Calculated properties

## C5H9N2O4P (P21, No. 4)
r2SCAN+rVV10 results
mean Bader basin volume (C): 10.7 Å³
mean Bader basin volume (H): 3.8 Å³
mean Bader basin volume (P): 2.9 Å³
mean Bader basin volume (O): 17.9 Å³
mean Bader basin volume (N): 15.9 Å³

## Sr3In3Ga (C2/m)
r²SCAN results
mean Bader basin volume (Sr): 22.8 Å³
mean Bader basin volume (In): 42.2 Å³
mean Bader basin volume (Ga): 29.2 Å³